When Dy2O3 (Ia-3) is measured, the formation enthalpy is -1863 kJ/mol (C-type, 298.15 K).
Task: estimate the r2SCAN+D4 result for cubic dysprosium sesquioxide (Ia-3, #206).
Answer: formation energy -3.96 eV/atom

Task: estimate the the learned potential PET-MAD, at its own relaxed structure and not DFT's result for tetragonal Y4ScSi3 (I4/mcm, #140).
Answer: V_0 (MLIP-relaxed structure) 23.70 A^3/atom, formation energy from a machine learning potential at its own optimized geometries -0.770 eV/atom and formation energy with respect to competing phases, with relaxations and energies from the same ML interatomic potential 35 meV per atom